First-principles data

Sb2AsSe2 in C2/m / GW (G₀W₀@HSE06) / theoretical E_gap 0.4 eV